formula, space group, theory, result
C15 Fe2Y, Fd-3m, r²SCAN, unit cell volume (Z = 8) 398.9 Å³
AsIn3Sb2, I-4m2, PET-OMat-S (machine-learned potential), unit cell volume (12 atoms) 409.8 Å³; volume per atom 34.15 Å³
InPSZn, R3m, r²SCAN, "unit cell volume (hexagonal axes, 12 atoms) 275.3 Å³"
O3Sr2Zn, Immm, MACE-MPA-0 (machine-learned potential), unit cell volume 183.4 Å³; number of atoms in the cell 12; volume per atom 15.28 Å³
Ir, I4/mmm, PBEsol, unit cell volume 29.03 Å³; number of atoms in the cell 2
Ga2In3N7Sc2, I4mm, r²SCAN, unit cell volume (Z = 2) 322.6 Å³
Cl2IYb, C2/m, r²SCAN+rVV10, unit cell volume 527.7 Å³; number of formula units Z 4; volume per atom 32.98 Å³
GeKSb, P3m1, BEEF-vdW, unit cell volume 101.6 Å³; number of atoms in the cell 3
BaCuFTe, P4/nmm, PBE+D3(BJ), unit cell volume 180.5 Å³; number of atoms in the cell 8
GaO3Si, I4_1/a, r²SCAN, unit cell volume 2522 Å³; number of atoms in the cell 160; volume per atom 15.76 Å³
Ta2Mo5, C2/m, PBEsol, unit cell volume 222.6 Å³; number of formula units Z 2
NiSr2, C2/m, r²SCAN+rVV10, unit cell volume 439.1 Å³; number of atoms in the cell 12; volume per atom 36.59 Å³
MgBe3O4, Pmn21, r²SCAN, unit cell volume 126.6 Å³; number of atoms in the cell 16
Al10MoW, P312, SevenNet-l3i5 (machine-learned potential), unit cell volume (12 atoms) 185.7 Å³
GeIrLiZr, F-43m, r²SCAN, unit cell volume 244.3 Å³; number of atoms in the cell 16
CoCu2O4Rh, C2/m, PBEsol, unit cell volume (Z = 2) 169.3 Å³; volume per atom 10.58 Å³
O4OsRb2, I-42m, r²SCAN, unit cell volume 347.2 Å³; number of formula units Z 2
LaBiCu2S4, Pc, r²SCAN, unit cell volume (16 atoms) 326.9 Å³
rock-salt CdSe, -, PBE, unit cell volume (Z = 4) 189.4 Å³
Ru3Ti5, P4/mmm, r²SCAN-L, unit cell volume (8 atoms) 120.7 Å³
BKNa2P2, Pnnm, r²SCAN+rVV10, unit cell volume 301.9 Å³; number of formula units Z 2
AlCuS4Zr, Imma, r²SCAN, unit cell volume 532.8 Å³; number of formula units Z 4
HfMoP, P-62m, PBEsol, unit cell volume 137.6 Å³; number of atoms in the cell 9
Ca2AuN, Cmcm, r²SCAN, unit cell volume (16 atoms) 313.9 Å³; volume per atom 19.62 Å³
SiSe2, I-42d, MACE-MPA-0 (machine-learned potential), unit cell volume (12 atoms) 330.4 Å³
C8H20ClCrNO3, C2, r²SCAN+rVV10, unit cell volume (Z = 4) 1132 Å³; volume per atom 8.320 Å³
NbW2CoAl2, Pmma, AM05, unit cell volume 173.8 Å³; number of atoms in the cell 12; volume per atom 14.48 Å³
Ga3In2N5, R3m, GFN1-xTB (tight binding), unit cell volume (hexagonal axes) 433.9 Å³; number of formula units Z 3
delafossite CuAlO2, R-3m, rigid-ion Morse (force field), unit cell volume (hexagonal axes) 118.1 Å³; number of formula units Z 3
CoGa4Rh3, P4/mmm, PBEsol, unit cell volume 103.8 Å³; number of formula units Z 1; volume per atom 12.98 Å³
GeScTe, P4/nmm, r²SCAN+rVV10, unit cell volume (6 atoms) 131.7 Å³
AlInLi2, F-43m, r²SCAN, unit cell volume (16 atoms) 283.2 Å³; volume per atom 17.70 Å³